Simulation summary

Sc2(CN2)3 (No. 167), Sc vacancy | r2SCAN with HSE06 band edges | unpaired electron count at charge -1: 0.00 | unpaired electron count at charge -2: 1 | unpaired electron count at charge -3: 0.00
ecandrewsite (ZnTiO3), Fe substitutional on Zn | r2SCAN with HSE06 band edges (remark: further charges may be stable) | unpaired electron count at charge +3: 3 | unpaired electron count at charge +1: 5 | unpaired electron count at charge 0: 4 | unpaired electron count at charge -1: 3
AlGeP (No. 156), Al vacancy, Wyckoff site 1a, x = 0, y = 0, z = 0 | r2SCAN with HSE06 band edges (remark: further charges may be stable) | unpaired electron count at charge +1: 0.00 | unpaired electron count at charge 0: 1 | unpaired electron count at charge -1: 0.00 | unpaired electron count at charge -3: 0.00
Mg4Nb2O9 (No. 165), native Nb interstitial | r2SCAN with HSE06 band edges | unpaired electron count at charge -1: 0.00
AgSnO(PO4) (No. 15), N substitutional on O, frac. coords [0.09, 0.22, 0.63], Wyckoff symbol 8f | r2SCAN with HSE06 band edges | unpaired electron count at charge 0: 1 | unpaired electron count at charge -1: 0.00
Zn4P6N12S (No. 217), Mn substitutional on Zn | r2SCAN with HSE06 band edges | unpaired electron count at charge +2: 3 | unpaired electron count at charge +1: 4 | unpaired electron count at charge 0: 5 | unpaired electron count at charge -1: 4
MgBeSe2 (I-42d), Al on Mg's site | r2SCAN with HSE06 band edges (remark: further charges may be stable) | unpaired electron count at charge +1: 0.00 | unpaired electron count at charge 0: 1
Li4SeO5 (No. 15), N substitutional on O, Wyck. 4e, frac. coords [0, 0.37, 0.25] | r2SCAN with HSE06 band edges | unpaired electron count at charge +3: 0.00 | unpaired electron count at charge +1: 0.00 | unpaired electron count at charge 0: 1 | unpaired electron count at charge -1: 0.00
Ag2In2Te3S (No. 5), S vacancy | r2SCAN+rVV10 with HSE06 band edges | unpaired electron count at charge 0: 0.00 | unpaired electron count at charge -1: 1
NaP15 (No. 2), C substitutional on P, lattice site 2i, frac. coords [0.02, 0.44, 0.34] | r2SCAN+rVV10 with HSE06 band edges | unpaired electron count at charge 0: 1 | unpaired electron count at charge -1: 0.00
Lu3Al5O12 (No. 230), O vacancy | r2SCAN with HSE06 band edges (remark: further charges may be stable) | unpaired electron count at charge +2: 0.00 | unpaired electron count at charge +1: 1 | unpaired electron count at charge 0: 0.00
Zn4SeS3 (R3m), Zn vacancy, site 3a at 0 0 0 | r2SCAN with HSE06 band edges | unpaired electron count at charge +2: 0.00 | unpaired electron count at charge 0: 0.00 | unpaired electron count at charge -1: 1 | unpaired electron count at charge -2: 0.00
WMoSe4 (No. 35), Re substitutional on W | r2SCAN+rVV10 with HSE06 band edges | unpaired electron count at charge +1: 0.00 | unpaired electron count at charge 0: 1 | unpaired electron count at charge -1: 0.00
Hg2GeO4 (No. 70), Al substitutional on Ge | r2SCAN+rVV10 with HSE06 band edges (remark: further charges may be stable) | unpaired electron count at charge 0: 1 | unpaired electron count at charge -1: 0.00
ferroelectric LiTaO3 (R3c), interstitial Cl | r2SCAN with HSE06 band edges | unpaired electron count at charge +5: 0.00 | unpaired electron count at charge +3: 0.00 | unpaired electron count at charge +2: 1 | unpaired electron count at charge +1: 0.00 | unpaired electron count at charge -1: 0.00
ZrP2S6 (No. 84), Br substitutional on S, 8k site at (0.21, 0.31, 0.18) | r2SCAN with HSE06 band edges | unpaired electron count at charge +1: 0.00 | unpaired electron count at charge 0: 1 | unpaired electron count at charge -1: 0.00
AgZn3InS5 (No. 1), Zn on the In site, Wyckoff site 1a, x = 0.5, y = 0.74, z = 0.2 | r2SCAN with HSE06 band edges (remark: further charges may be stable) | unpaired electron count at charge 0: 1 | unpaired electron count at charge -1: 0.00
half-Heusler ScAuSn (F-43m), Ba on Au's site | r2SCAN with HSE06 band edges | unpaired electron count at charge +1: 0.00 | unpaired electron count at charge 0: 1
ScWN3 (No. 11), W vacancy | r2SCAN with HSE06 band edges (remark: further charges may be stable) | unpaired electron count at charge +2: 0.00 | unpaired electron count at charge 0: 0.00 | unpaired electron count at charge -1: 1
chalcopyrite GaAlAs2, Si substitutional on Al | r2SCAN with HSE06 band edges | unpaired electron count at charge +1: 0.00 | unpaired electron count at charge 0: 1 | unpaired electron count at charge -1: 0.00
Al17O21N3 (No. 1), C substitutional on O, Wyckoff site 1a, x = 0.15, y = 0.9, z = 0.17 | r2SCAN with HSE06 band edges (remark: further charges may be stable) | unpaired electron count at charge +4: 0.00 | unpaired electron count at charge +1: 1 | unpaired electron count at charge 0: 0.00 | unpaired electron count at charge -1: 1 | unpaired electron count at charge -2: 0.00
K4B10O15(OH)4 (C2/c), K vacancy, site 8f at 0.22 0.39 0.35 | r2SCAN with HSE06 band edges (remark: further charges may be stable) | unpaired electron count at charge 0: 1 | unpaired electron count at charge -1: 0.00
BaGe2O5 (No. 64), Ba vacancy | r2SCAN with HSE06 band edges | unpaired electron count at charge +1: 1 | unpaired electron count at charge 0: 0.00 | unpaired electron count at charge -1: 1 | unpaired electron count at charge -2: 0.00
Ag2Mo2O7 (No. 2), H interstitial | r2SCAN with HSE06 band edges (remark: further charges may be stable) | unpaired electron count at charge +1: 0.00 | unpaired electron count at charge 0: 1